triclinic Rb3H2I3 (space group P-1) by r2SCAN+rVV10 → energy above hull 42 meV/atom, cohesive energy 2.68 eV/atom, density 3.70 g/cm³, formation energy with spin-orbit coupling -1.231 eV/atom
hexagonal WCoLa3O6S3 (space group P63/m) by r2SCAN → energy above hull 0.0 meV/atom, cohesive energy 6.29 eV/atom, density 6.69 g/cm³, formation energy with spin-orbit coupling -2.683 eV/atom
sodium rhodizonate (NaC3O3) by r2SCAN → energy above hull 268 meV/atom, cohesive energy 5.62 eV/atom, density 2.23 g/cm³
tetragonal BiCmV2O8 (space group I-4m2) by r2SCAN → energy above hull 2 meV/atom, cohesive energy 5.82 eV/atom, density 6.64 g/cm³, net moment 7 μB per formula unit, formation energy with spin-orbit coupling -2.588 eV/atom
monoclinic NiAg5Cl12 (space group C2/m) by r2SCAN+U+rVV10 → energy above hull 39 meV/atom, density 4.16 g/cm³
triclinic SnAu2Rb2S4 (space group P-1) by r2SCAN+rVV10 → energy above hull 0.0 meV/atom, cohesive energy 3.58 eV/atom, density 5.31 g/cm³, formation energy with spin-orbit coupling -0.787 eV/atom
monoclinic Be2TlKF8 (space group C2/m) by r2SCAN → energy above hull 47 meV/atom, cohesive energy 4.39 eV/atom, density 3.91 g/cm³, formation energy with spin-orbit coupling -2.912 eV/atom
monoclinic DyLa2K3Te6 (space group C2/m) by r2SCAN+rVV10 (remark: 4f levels left out) → energy above hull 5 meV/atom, density 4.93 g/cm³, formation energy with spin-orbit coupling -1.698 eV/atom
cubic Sr2Ge (space group Fm-3m) by r2SCAN → energy above hull 7 meV/atom, cohesive energy 3.13 eV/atom, density 3.68 g/cm³
2H-GaAgO2 (space group P63/mmc) by r2SCAN → energy above hull 0.0 meV/atom, cohesive energy 4.27 eV/atom, density 7.27 g/cm³
SrAu2(SO4)4 (space group Fddd) by r2SCAN → energy above hull 0.0 meV/atom, cohesive energy 4.23 eV/atom, density 3.86 g/cm³, formation energy with spin-orbit coupling -1.372 eV/atom
C11H13NO3S (space group P-1) by r2SCAN+rVV10 → energy above hull 198 meV/atom, cohesive energy 4.78 eV/atom, density 1.51 g/cm³